DFT results

With GAM, we obtain for FeVP2O8F2 in P-1, #2 a unit-cell volume of 171.2 Å³ and a number of formula units Z of 1.
With r2SCAN, we obtain for CdMg3Se3Te in R3m a unit-cell volume (hexagonal axes) of 686.2 Å³, a number of formula units Z of 3 and a volume per atom of 28.59 Å³.
Calculations on CoPdNi in I4mm, #107 with EAM (force field) yield a unit-cell volume of 74.83 Å³ and a number of formula units Z of 2.
Calculations on chalcopyrite BeSiAs2 with r²SCAN+rVV10 yield a unit-cell volume (16 atoms) of 300.6 Å³.
Calculations on CsCl-type cesium bromide with LAK yield a unit-cell volume (2 atoms) of 80.92 Å³.
Calculations on MoAg in Pmma, #51 with PBE yield a unit-cell volume of 65.92 Å³, a number of atoms in the cell of 4 and a volume per atom of 16.48 Å³.
Calculations on MnFe3Pt in Fmm2, #42 with PBEsol (remark: doubtful: the cells may differ in a second way, such as a distortion that only some of them made, so their differences needn't come from the stated change) yield a unit-cell volume (Z = 4) of 244.1 Å³ and a volume per atom of 12.20 Å³.
With EAM (force field), we obtain for Co2Cu2Ni3 in R3m, #160 a unit-cell volume (hexagonal axes, 21 atoms) of 235.8 Å³.
With r2SCAN, we obtain for Au6Si2O7 in C2/m, #12 a unit-cell volume of 1352 Å³ and a number of atoms in the cell of 90.
With r²SCAN+D3(BJ), we obtain for WSSe in P3m1, #156 a unit-cell volume (Z = 3) of 173.0 Å³.
With r2SCAN, we obtain for Tb2ErN3 in P-3m1, #164 a unit-cell volume of 87.72 Å³, a number of atoms in the cell of 6 and a volume per atom of 14.62 Å³.
Calculations on Sr3CoNbO7 in Aea2, #41 with PBE+U yield a unit-cell volume of 668.6 Å³, a number of formula units Z of 4 and a volume per atom of 13.93 Å³.
With MACE-MPA-0 (machine-learned potential), we obtain for Mg4Bi2O in I4/mmm, #139 a unit-cell volume of 284.1 Å³ and a number of atoms in the cell of 14.
Calculations on Rh2CoPtAl4 in P4/mmm, #123 with PBEsol yield a unit-cell volume of 104.0 Å³ and a number of atoms in the cell of 8.
Calculations on BaSiN2 in I-42d, #122 with MS0 yield a unit-cell volume of 230.0 Å³, a number of formula units Z of 4 and a volume per atom of 14.38 Å³.
With r2SCAN, we obtain for Ba4Nd2Cu6O13 in Pmmm, #47 a unit-cell volume (25 atoms) of 357.8 Å³.
Calculations on CaYb2Ga2H2 in I4/mmm, #139 with PBE yield a unit-cell volume of 263.2 Å³ and a number of atoms in the cell of 14.
Calculations on InAl3Ga3P4Sb3 in Cm, #8 with r2SCAN yield a unit-cell volume (28 atoms) of 685.6 Å³.
Calculations on TiTaGaC in P-3m1, #164 with optB88-vdW (remark: doubtful: the cell isn't fully relaxed) yield a unit-cell volume of 112.6 Å³ and a number of atoms in the cell of 8.
With GFN1-xTB (tight binding), we obtain for In2Ga2AlP5 in Cm, #8 a unit-cell volume of 467.9 Å³, a number of formula units Z of 2 and a volume per atom of 23.40 Å³.
Calculations on YCu2InP2 in P-3m1, #164 with r2SCAN yield a unit-cell volume of 112.3 Å³ and a number of formula units Z of 1.
Calculations on magnesium niobate (MgNb2O6) in Pbcn, #60 with LDA yield a unit-cell volume of 394.2 Å³ and a number of atoms in the cell of 36.
With PBEsol, we obtain for HfN in P63/mmc a unit-cell volume of 45.34 Å³ and a number of formula units Z of 2.
Calculations on BaYAgSe3 in Cmcm, #63 with r2SCAN yield a unit-cell volume (Z = 4) of 653.0 Å³.